DFT results

r2SCAN gives tetragonal In5PdRh4 [#123] an absorption cross section per unit volume of a small sphere in water from 400 to 700 nm of 21 μm²/μm³ and an absorption cross section per unit volume of a small sphere in water from 700 to 1350 nm of 7.6 μm²/μm³.